[r2SCAN meta-GGA] calcium thioaluminate (I-4): unit cell volume (14 atoms) = 324.1 Å³
[r2SCAN meta-GGA] Fe2OsAl (F-43m): conventional cell volume = 206.2 Å³, number of atoms in the cell = 16, volume per atom = 12.89 Å³
[PET-MAD-S 1.6 (machine-learned potential)] BiGa3N4 (Pm): volume of the unit cell = 106.2 Å³, number of formula units Z = 1
[PET-MAD-S 1.6 (machine-learned potential)] Cd3ZnS4 (P-43m): volume of the unit cell (8 atoms) = 190.1 Å³
[PET-MAD-S 1.6 (machine-learned potential)] SnGeSi (Cm): cell volume V (12 atoms) = 306.5 Å³
[OFR2] Ag2PdSe2 (Cmc21): conventional cell volume = 395.4 Å³, number of formula units Z = 4
[DFT (PBE)] ErOBr (P4/nmm): volume of the unit cell (6 atoms) = 137.6 Å³
[r2SCAN meta-GGA] Si2GeSn (P3m1): unit cell volume (8 atoms) = 193.4 Å³
[r2SCAN+U] RbNaMnI4 (I-4): unit-cell volume = 617.0 Å³, number of formula units Z = 2
[r2SCAN meta-GGA] InGaS3 (R3c): conventional cell volume (hexagonal axes, Z = 6) = 605.3 Å³
[DFT (PBEsol)] Y6ScGaN8 (P2/m): unit-cell volume = 213.5 Å³, number of formula units Z = 1, volume per atom = 13.34 Å³
[r2SCAN meta-GGA] platinum tetrafluoride (Fdd2): cell volume = 510.0 Å³, number of atoms in the cell = 40
[PET-OMAD-S (machine-learned potential)] Na2PdH6 (Fm-3m): volume of the unit cell = 382.6 Å³, number of atoms in the cell = 36
[DFT (PBEsol)] Na2HgSnS2Te2 (Fmm2): unit cell volume (Z = 4) = 1019 Å³, volume per atom = 31.86 Å³
[HSE06+D3(BJ)] LuFClI (R3m): unit cell volume (hexagonal axes, 12 atoms) = 275.4 Å³
[SevenNet-l3i5 (machine-learned potential)] Co2HfGe2 (I4/mmm): volume of the conventional unit cell (Z = 2) = 146.3 Å³, volume per atom = 14.63 Å³